Crystal; Symmetry; Functional; Unit cell volume (4 atoms) [Å³]
tetragonal WRu2Zn; P4/mmm; r²SCAN+D3(BJ)-ATM+SOC; 56.12